- La2Pt4Ge3As (P-4m2): DFT (r2SCAN) real permittivity ε′ at 633 nm -0.15, Im(ε) at 633 nm 15
- V4MnFe3 (P4/mmm): DFT (r2SCAN) real permittivity ε′ at 633 nm 4.6, Im(ε) at 633 nm 17
- BaSrCuGe2Si (Fmmm): DFT (r2SCAN) real permittivity ε′ at 633 nm 9.0, Im(ε) at 633 nm 15
- Sr2Pt3AgSb4 (P-4m2): DFT (r2SCAN) real permittivity ε′ at 633 nm -3.2, Im(ε) at 633 nm 8.2